First-principles data

NbTiCN (space group I-4m2, no. 119) was studied in MACE-MPA-0 (machine-learned potential), where its volume of the unit cell (Z = 4) equals 166.9 Å³.
Within r2SCAN+rVV10, TbSb2 (space group Cmce, no. 64) is found to have a volume of the conventional unit cell (24 atoms) of 659.8 Å³.
Within r2SCAN, MnInCrSe3 (space group Cmcm, no. 63) is found to have a unit cell volume of 523.9 Å³ and a number of atoms in the cell of 24.
Within r2SCAN, K3NaAg2Te3 (space group Amm2, no. 38) is found to have a volume of the conventional unit cell (Z = 2) of 540.9 Å³.
K3Ag3P2 (space group R-3m) was studied in r2SCAN, where its volume of the unit cell (hexagonal axes, Z = 3) equals 633.5 Å³ and its volume per atom equals 26.39 Å³.
Within PBEsol, ordered In0.25Ga0.75P0.25Sb0.75 (space group Pmm2, no. 25) is found to have a unit cell volume of 220.3 Å³ and a number of atoms in the cell of 8.
Within r2SCAN, PdSnGe (space group P3m1, no. 156) is found to have a unit cell volume (Z = 3) of 195.2 Å³ and a volume per atom of 21.69 Å³.
TlInTe (space group P-3m1) was studied in r2SCAN+rVV10, where its cell volume equals 194.2 Å³, its number of formula units Z equals 2 and its volume per atom equals 32.37 Å³.
YRh4Ga3 (space group R-3m, no. 166) was studied in r2SCAN, where its unit cell volume (hexagonal axes) equals 363.4 Å³ and its number of atoms in the cell equals 24.
CaBiIn2O6 (space group R3, no. 146) was studied in r2SCAN, where its cell volume V (hexagonal axes, Z = 3) equals 413.4 Å³.
zinc blende ZnS (space group F-43m, no. 216) was studied in r2SCAN, where its volume of the unit cell (8 atoms) equals 156.3 Å³.
Ba3FeO4 (space group R-3c, no. 167) was studied in r2SCAN+U, where its unit cell volume (hexagonal axes, 48 atoms) equals 904.3 Å³ and its volume per atom equals 18.84 Å³.
Na2HfF6 (space group P-31m, no. 162) was studied in r2SCAN, where its volume of the unit cell (9 atoms) equals 124.5 Å³ and its volume per atom equals 13.84 Å³.
LaYTe3 (space group Pnma) was studied in r2SCAN+rVV10, where its unit cell volume equals 645.6 Å³ and its number of formula units Z equals 4.
Within r2SCAN, Sc2B (space group Pnma, no. 62) is found to have a volume of the conventional unit cell (12 atoms) of 226.8 Å³ and a volume per atom of 18.90 Å³.
Within PBE, GeSiN2O (space group P21, no. 4) is found to have a unit-cell volume (10 atoms) of 132.0 Å³.